Task: estimate the r2SCAN meta-GGA result for As2GaTi5 in I4/mcm, No. 140.
Answer: resistivity times mean free path along worst axis 56.3 ×10⁻¹⁶ Ω m²

Q: What does r2SCAN meta-GGA give for Sc4GaTe3 in P2/c?
A: The resistivity times mean free path along worst axis is 33.1 ×10⁻¹⁶ Ω m².

Q: What does r2SCAN meta-GGA give for AlGa2Ti6 in P-62m, No. 189?
A: The resistivity times mean free path along worst axis is 42.7 ×10⁻¹⁶ Ω m².

Task: estimate the r2SCAN meta-GGA result for Ga2La5Pd in Pbam, No. 55.
Answer: resistivity times mean free path along worst axis 44.5 ×10⁻¹⁶ Ω m²

Task: estimate the r2SCAN meta-GGA result for La2ScSn2 in P4/mbm, No. 127.
Answer: resistivity times mean free path along worst axis 58.7 ×10⁻¹⁶ Ω m² and spin polarisation of current 14 %

Task: estimate the r2SCAN meta-GGA result for Mn2Te3 in P63/mcm.
Answer: resistivity times mean free path along worst axis 43.1 ×10⁻¹⁶ Ω m² and spin polarisation of current 93 %

Task: estimate the r2SCAN meta-GGA result for Se4Ta3 in C2/m, No. 12.
Answer: resistivity times mean free path along worst axis 55.5 ×10⁻¹⁶ Ω m²

Task: estimate the r2SCAN meta-GGA result for Ag2Ba3Ca2 in C2/m, No. 12.
Answer: resistivity times mean free path along worst axis 29.7 ×10⁻¹⁶ Ω m² and spin polarisation of current 10 %

Task: estimate the r2SCAN meta-GGA result for Hf2Pd2Ga3 in C2/m.
Answer: resistivity times mean free path along worst axis 34.3 ×10⁻¹⁶ Ω m²

Task: estimate the r2SCAN meta-GGA result for GeMgPd4Zn2 in P4/mmm, No. 123.
Answer: resistivity times mean free path along worst axis 10.6 ×10⁻¹⁶ Ω m²

Q: What does r2SCAN meta-GGA give for Ca2IrNi3Sn4 in P-4m2, No. 115?
A: The resistivity times mean free path along worst axis is 32.3 ×10⁻¹⁶ Ω m².

Q: What does r2SCAN meta-GGA give for La8Rh3Ru2 in C2/m, No. 12?
A: The resistivity times mean free path along worst axis is 32.3 ×10⁻¹⁶ Ω m².

Task: estimate the r2SCAN meta-GGA result for Bi3MgPd12 in P4/mmm, No. 123.
Answer: resistivity times mean free path along worst axis 62.9 ×10⁻¹⁶ Ω m²

Task: estimate the r2SCAN meta-GGA result for Ge2LaMgRu2 in P4mm, No. 99.
Answer: resistivity times mean free path along worst axis 37.6 ×10⁻¹⁶ Ω m²

Q: What does r2SCAN+rVV10 give for S4SnTa in C2/m, No. 12?
A: The resistivity times mean free path along worst axis is 133 ×10⁻¹⁶ Ω m².

Q: What does r2SCAN meta-GGA give for La5O12Pt2 in C2/m, No. 12?
A: The resistivity times mean free path along worst axis is 653 ×10⁻¹⁶ Ω m² and the spin polarisation of current is -99 %.

Task: estimate the r2SCAN meta-GGA result for FeNi9In2 in P4/mmm.
Answer: resistivity times mean free path along worst axis 17.1 ×10⁻¹⁶ Ω m² and spin polarisation of current 54 %

Task: estimate the r2SCAN meta-GGA result for MoTa7 in C2/m, No. 12.
Answer: resistivity times mean free path along worst axis 9.09 ×10⁻¹⁶ Ω m²

Task: estimate the r2SCAN meta-GGA result for Ag3AuZn6 in P21/m, No. 11.
Answer: resistivity times mean free path along worst axis 12.9 ×10⁻¹⁶ Ω m²

Task: estimate the r2SCAN meta-GGA result for CuMg2Pd in P4/mmm, No. 123.
Answer: resistivity times mean free path along worst axis 8.64 ×10⁻¹⁶ Ω m²

Q: What does r2SCAN meta-GGA give for V3WMo in C2/m?
A: The resistivity times mean free path along worst axis is 7.98 ×10⁻¹⁶ Ω m².

Q: What does r2SCAN meta-GGA give for Ag2HfPd5 in I4/mmm, No. 139?
A: The resistivity times mean free path along worst axis is 27.3 ×10⁻¹⁶ Ω m².

Q: What does r2SCAN meta-GGA give for Ca2IrNi3Sb4 in P-4m2, No. 115?
A: The resistivity times mean free path along worst axis is 27.7 ×10⁻¹⁶ Ω m².

Task: estimate the r2SCAN meta-GGA result for InS2Ti in R-3m, No. 166.
Answer: resistivity times mean free path along worst axis 43.1 ×10⁻¹⁶ Ω m²

Task: estimate the r2SCAN meta-GGA result for LaYGa2Al2 in P-3m1.
Answer: resistivity times mean free path along worst axis 22.4 ×10⁻¹⁶ Ω m²

Q: What does r2SCAN meta-GGA give for Pd3Au13 in Amm2?
A: The resistivity times mean free path along worst axis is 12.3 ×10⁻¹⁶ Ω m².

Q: What does r2SCAN meta-GGA give for Ir3Mn in Pmmn, No. 59?
A: The resistivity times mean free path along worst axis is 33.9 ×10⁻¹⁶ Ω m².

Q: What does r2SCAN+rVV10 give for AsPSn2Sr2 in P4mm, No. 99?
A: The resistivity times mean free path along worst axis is 75.9 ×10⁻¹⁶ Ω m².

Task: estimate the r2SCAN meta-GGA result for Sc3Mo in Pnma.
Answer: resistivity times mean free path along worst axis 43.4 ×10⁻¹⁶ Ω m²

Q: What does r2SCAN+rVV10 give for BiGe2Se3Y6 in C2/m, No. 12?
A: The resistivity times mean free path along worst axis is 49.6 ×10⁻¹⁶ Ω m².

Task: estimate the r2SCAN meta-GGA result for Ga4In5Sn2 in C2/m, No. 12.
Answer: resistivity times mean free path along worst axis 20.8 ×10⁻¹⁶ Ω m²

Task: estimate the r2SCAN meta-GGA result for Ag2S6Sb3 in C2/m, No. 12.
Answer: resistivity times mean free path along worst axis 32.8 ×10⁻¹⁶ Ω m²